PBE+D4 run on orthorhombic In4P2AsSb [Pmm2] finished: unit-cell volume = 230.3 Å³, number of atoms in the cell = 8, volume per atom = 28.79 Å³
r²SCAN+rVV10 run on hexagonal Pr3NbO4Cl6 [P6_3/m] finished: unit-cell volume (28 atoms) = 557.5 Å³
r2SCAN run on CuAl3 [Pm-3m] finished: unit-cell volume = 58.71 Å³, number of formula units Z = 1
PBEsol run on rhombohedral CuGePS [R3m] finished: unit-cell volume (hexagonal axes, 12 atoms) = 221.2 Å³